Computed values

[r²SCAN] orthorhombic Ca2CuIn (space group No. 59): volume of the unit cell = 218.5 Å³, number of atoms in the cell = 8, volume per atom = 27.31 Å³
[r²SCAN] tetragonal SrPtSi (space group No. 109): volume of the unit cell (12 atoms) = 271.9 Å³